formula & space group & system & theory & average surface stress (f$_{xx}$ + f$_{yy}$)/2 (positive in tension) [N/m] \\
\hline
Tl3BiCl6 & P42/m & (101) surface, ending in half a plane of Tl over Cl and Tl & r2SCAN+rVV10 & 0.1 \\
AgZn2GaO4 & I-42m & (001) surface, ending in half a plane of Zn over 2 O & r²SCAN & -1.3 \\
monoclinic Cd$_{2}$Cu$_{2}$Ba$_{2}$S$_{5}$ & C2/m & (001) surface plane, terminated by half a layer of S, with S and Ba beneath & r²SCAN & 0.2 \\
monoclinic LuPS$_{4}$ & P2$_{1}$/c & (110) surface plane, S-terminated, with 2 S beneath & r2SCAN+rVV10 & -0.2 \\
tetragonal Sn$_{6}$Ru$_{4}$Y & I$\bar{4}$2m & (101) surface plane, terminated by half a layer of YSn, with Sn beneath & r²SCAN & 0.7 \\
orthorhombic AuRbSe & Cmcm & (010) surface plane, Se-terminated, with Rb beneath & r2SCAN+rVV10 & 0.2 \\
chalcopyrite SnCdP$_{2}$ & - & (103) surface plane, terminated by half a layer of P, with Sn, P and Cd beneath & r2SCAN+rVV10 & 1.0 \\
V5Ge3 & I4/mcm & (110) surface, ending in half a plane of Ge over 2 V & r²SCAN & 2.1 \\
orthorhombic IrSc$_{3}$O & Cmcm & (001) surface plane, terminated by half a layer of O, with Sc beneath & r²SCAN & 0.2 \\
monoclinic Nb$_{2}$Se & C2/m & (100) surface plane, Se-terminated, with 2 Nb beneath & r²SCAN & 0.6 \\
cubic FeMnTiGe & F$\bar{4}$3m & (110) surface plane, FeMnTiGe-terminated, with FeMnTiGe beneath & r²SCAN & 2.0 \\
cubic Sn$_{7}$Ru$_{3}$ & Im$\bar{3}$m & (100) surface plane, terminated by half a layer of Sn, with RuSn$_{4}$ beneath & r²SCAN & -0.9 \\